Simulation summary

With PET-MAD-S 1.6 (machine-learned potential), we obtain for RuAl (No. 187) a lowest optical phonon at the zone centre (negative if imaginary) of 208.0 cm⁻¹.
With DFT-PBE, we obtain for LiPd (No. 187) a lowest optical phonon at the zone centre (negative if imaginary) of 188.2 cm⁻¹.
Calculations on TiO$_{2}$ (No. 62) with DFT-PBEsol yield a lowest optical phonon at the zone centre (negative if imaginary) of 20.40 cm⁻¹.
With MACE-MPA-0 (machine-learned potential), we obtain for antifluorite Mg$_{2}$C a lowest optical phonon at the zone centre (negative if imaginary) of 299.1 cm⁻¹.